KAlSeTe (space group I2_12_12_1, No. 24), +1.2% uniaxial strain parallel to [010] | MACE-MPA-0 (machine-learned potential) | energy relative to the unstrained structure 0.513 meV/atom | tension-positive uniaxial stress 0.415 GPa
YFeSb2 (space group P4/nmm, No. 129) | r²SCAN | spectral reflectance R(λ) at 450 nm 42 % | spectral reflectance R(λ) at 550 nm 47 % | spectral reflectance R(λ) at 633 nm 50 % | spectral reflectance R(λ) at 650 nm 50 %